DFT results

The (010) surface of LaPt2Cu3 (Cmmm) (ending in half a plane of LaCu over Cu) was studied in DFT-r2SCAN, where its E_surf equals 1.58 J/m2.

The (011) surface of MnFeCo6 (Amm2) was studied in DFT-r2SCAN, where its E_surf equals 2.63 J/m2.

the trigonal AlGeO3(11-20) surface (#162) (7.3 Å slab) was studied in DFT (LDA), where its E_surf equals 1.71 J/m2.

the tetragonal Sr2GaO3Br(001) surface (#129) was studied in DFT-r2SCAN, where its E_surf equals 0.04 J/m2.